| Compound | Space group | Case | Theory | Result |
|---|---|---|---|---|
| interface between NbIr<sub>3</sub> and AlGaN<sub>2</sub>(0001) | - | - | r2SCAN meta-GGA | interface energy 1.71 J m⁻² |
| ilmenite TiNiO<sub>3</sub> | No. 148 | gap: G0W0, wavelength: 193, period: 100, width: 30, height: 150 | Meep, on r2SCAN+U with the gap of VASP's G0W0 from r2SCAN | extinction ratio of the wire grid at 193 nm 31.9 dB; wire-grid transmittance T at λ = 193 nm 26 % |